1. PdNi<sub>3</sub>Ti<sub>2</sub>HfAs<sub>4</sub> (Pm): r²SCAN elastic constant (C11) 210 GPa, elastic constant (C12) 105 GPa, elastic constant (C13) 92.6 GPa, elastic constant (C22) 226 GPa, elastic constant (C23) 113 GPa, elastic constant (C33) 271 GPa
2. TeS2 (P-3m1): r2SCAN+rVV10 volume 24.5 Å³/atom
3. Sc<sub>6</sub>PoO<sub>12</sub> (R-3): r²SCAN electrons per atom (filled shells, Sc 3d) 1.2, band centre from the valence band top (filled shells, Sc 3d) -2.29 eV, electrons per atom (filled shells, Po 6p) 1.3, band centre from the valence band top (filled shells, Po 6p) -4.85 eV, electrons per atom (filled shells, O 2p) 5.0, band centre from the valence band top (filled shells, O 2p) -1.88 eV
4. HfSb on amorphous Al2O3: r2SCAN with HSE06 band edges (remark: a learned potential made the glass; doubtful) hole barrier 4.37 eV
5. RhLuF<sub>6</sub> (R-3): GGA-PBEsol (remark: doubtful: two programs disagree under PBEsol) lowest optical phonon at the zone centre (negative if imaginary) 97.15 cm⁻¹, birefringence (extraordinary less ordinary index) 0.038
6. GaMn<sub>3</sub>N(100) surface (Pm-3m), terminated by MnGa over Mn<sub>2</sub>N and, on the other side, terminated by Mn<sub>2</sub>N over MnGa: r²SCAN mean surface energy 1.15 J/m², mean tensile surface stress averaged over directions 2.0 N/m
7. NiPt2Zn (Cmmm): r2SCAN+SOC orbital moments (spins along b, Pt) 0.030 μB
8. C<sub>18</sub>H<sub>10</sub>Cl<sub>8</sub>CuF<sub>4</sub>N<sub>2</sub>S<sub>2</sub>(001) surface (P-1), terminated by H over H (out of CH), C (out of CuC<sub>2</sub>), C (out of CH), N, C, C (out of CCl) and H, from the bulk band edges: HSE surface electron affinity 3.35 eV
9. HgZn4Se4S (Imm2): r²SCAN magnetic moment 0.00 μB/atom
10. GaIn<sub>5</sub>P<sub>3</sub>Sb<sub>3</sub> (P3m1): PET-MAD-S 1.6 (machine-learned potential) shear modulus (Hill average) 25.53 GPa, Young's modulus (Hill average) 65.96 GPa, elastic constant C11 90.34 GPa, elastic constant C12 34.48 GPa, elastic constant C13 30.70 GPa, elastic constant C33 103.6 GPa
11. ZrYTe (P4/nmm): mBEEF density of states within about 0.2 eV of the Fermi level 0.484 states/eV per atom
12. InSbO<sub>4</sub> (P2<sub>1</sub>/c), hole carriers: HSE06+SOC Seebeck coefficient at 600 K (doping 1e+18 per cm³) 685 μV/K, Seebeck coefficient at 600 K (doping 1e+19 per cm³) 487 μV/K, Seebeck coefficient at 600 K (doping 1e+20 per cm³) 294 μV/K, Seebeck coefficient at 600 K (doping 1e+21 per cm³) 138 μV/K